With DFT (r2SCAN), we obtain for CaSc4Cu5 (P4/mmm) an interband ε2 (0.5 eV) of 119, an interband ε2 (0.75 eV) of 34, an interband ε2 (1 eV) of 13, an interband ε2 (1.25 eV) of 7.1, an interband ε2 (1.5 eV) of 6.5 and an interband ε2 (2 eV) of 7.4.
With AM05, we obtain for cubic gallium antimonide an energy of formation of -0.14 eV/atom. As measured, it has a formation enthalpy of -41.8 kJ/mol (298 K).
With DFT (r2SCAN), we obtain for ScAu3 (Pmmn) a resistivity times mean free path along worst axis of 21.9 ×10⁻¹⁶ Ω m².
Calculations on spinel magnesium gallate (Fd3̄m) with DFT (r2SCAN) yield a bulk modulus of 186 GPa. In the lab, it shows a bulk modulus of 192 GPa (spinel, single crystal, 298 K, derived from measured elastic stiffnesses).